Computed values

crystal & symmetry & case & functional & remark & result \\
\hline
thortveitite-type Mg$_2$P$_2$O$_7$ & - & S substitutional on O, site 8j at 0.23 0.15 0.22 & r2SCAN with HSE06 band edges & further charges may be stable & (+2/+1) defect level above the top of the valence band 1.40 eV; (+2/+1) defect level below the bottom of the conduction band 6.10 eV; (+1/0) defect level above the top of the valence band 1.74 eV; (+1/0) defect level below the bottom of the conduction band 5.75 eV \\
Zn$_2$Mn(PO$_4$)$_2$ & P$\bar{1}$ & - & r2SCAN+U & - & E$_{form}$ -2.28 eV/atom \\
MnFeB$_6$ & P$\bar{6}$m2 & - & r²SCAN & the magnetic order is undecided & magnetic moment 0.19 Bohr magnetons per atom \\
Ag$_2$CO$_3$ & P2$_1$/m & (11$\bar{1}$) slab, Ag termination above 2 O & r²SCAN & - & surface energy σ 0.33 J/m^2 \\
a-HfO$_2$/BiRe interface & - & - & r²SCAN & a learned potential made the glass & Φ$_m$ of the separated electrode 3.983 eV; unrelaxed W$_{sep}$ 0.189 J/m^2 \\
In$_2$Al$_2$NAs$_3$ & Pmm2 & +2% uniaxial strain along [001] & HSE & - & theoretical band gap 0.00 eV \\
PtCoO$_2$ (01$\bar{1}$2) (R$\bar{3}$m) on top of niobium iron antimonide (110) (F$\bar{4}$3m) & - & - & r2SCAN+rVV10 with HSE06 band edges & this method failed a lab check: a barrier's change between two metals on one substrate & n-type Schottky barrier height 0.67 eV; p-type Schottky barrier height 0.59 eV \\
C18H28Br2 & P-1 & - & r2SCAN + SOC & - & r2SCAN gap with SOC 4.24 eV \\